First-principles data

LiNbO3-type MgTiO3 [#161], +1% equibiaxial strain in (10-10) | DFT-LDA | E_strain 2.000 meV atom⁻¹ | average in-plane normal stress (+ tensile, − compressive) 3.175 GPa
rhombohedral ordered PbS0.25Te0.75 [#166], -3% equibiaxial strain in (0001) | PET-MAD-S 1.6 (machine-learned potential) | E_strain 10.11 meV atom⁻¹ | average in-plane normal stress (+ tensile, − compressive) -1.643 GPa
wurtzite InP, uniaxial strain ∥ [1-100]: +0.75% | WC | E_strain 0.369 meV atom⁻¹ | uniaxial tensile stress (negative in compression) 0.664 GPa
tetragonal LuScAs2O8 [#119], +3% [001]/[100] shear strain | DFT (r2SCAN) | E_strain 2.693 meV atom⁻¹ | shear stress component 2.380 GPa
monoclinic ordered In0.625Al0.125Ga0.25P0.125As0.875 [#6], -4.5% equibiaxial strain in (100) | PET-MAD-S 1.6 (machine-learned potential) | E_strain 40.69 meV atom⁻¹ | average in-plane normal stress (+ tensile, − compressive) -5.778 GPa
Ag5BrI4 [I4/mmm], +2% biaxial strain in the (110) plane, other dimensions held | DFT (PBEsol) | E_strain 6.434 meV atom⁻¹ | average in-plane normal stress (+ tensile, − compressive) 1.838 GPa
tetragonal ordered Mo0.5W0.5O3 [#99], [110] axis strained by -2.4%, remaining dimensions unchanged | SevenNet-l3i5 (machine-learned potential) | E_strain 12.82 meV atom⁻¹ | uniaxial tensile stress (negative in compression) -12.05 GPa
3C-AlN, uniaxial strain ∥ [001]: +1.5% | MEAM (force field) | E_strain 0.819 meV atom⁻¹ | uniaxial tensile stress (negative in compression) 1.735 GPa
tetragonal zirconium molybdenum germanide Zr2MoGe2 [#127], +3% equibiaxial strain in (100) | DFT (r2SCAN) | E_strain 20.84 meV atom⁻¹ | average in-plane normal stress (+ tensile, − compressive) 6.643 GPa
cubic antiperovskite Ca3GeO, uniaxial strain ∥ [001]: +0.75% | DFT (PBEsol) | E_strain 0.335 meV atom⁻¹ | uniaxial tensile stress (negative in compression) 0.790 GPa
rhombohedral KBe2BO3F2 [#155], -0.75% equibiaxial strain in (10-10) | DFT (r2SCAN) | E_strain 0.563 meV atom⁻¹ | average in-plane normal stress (+ tensile, − compressive) -1.045 GPa
tetragonal Sr-Ag-Au-Bi compound Sr2AgAuBi2 [#115], uniaxial strain ∥ [100]: +1% | hybrid DFT (HSE06) | E_strain 0.432 meV atom⁻¹ | uniaxial tensile stress (negative in compression) 0.449 GPa
KNa2Sb [Fm-3m], +1.6% biaxial strain in the (001) plane, other dimensions held | DFT-LDA | E_strain 1.832 meV atom⁻¹ | average in-plane normal stress (+ tensile, − compressive) 0.806 GPa
tetragonal yttrium vanadium oxide YVO4 [#141], +3% [001]/[100] shear strain | DFT (r2SCAN) | E_strain 1.840 meV atom⁻¹ | shear stress component 1.476 GPa
hexagonal La2O2S, under biaxial strain of +4.5% in the (0001) plane, other dimensions fixed | DFT (r2SCAN) | E_strain 51.81 meV atom⁻¹ | average in-plane normal stress (+ tensile, − compressive) 8.417 GPa
tetragonal Zr2N2O [#139], under biaxial strain of +1.6% in the (001) plane, other dimensions fixed | DFT (r2SCAN) | E_strain 8.545 meV atom⁻¹ | average in-plane normal stress (+ tensile, − compressive) 4.923 GPa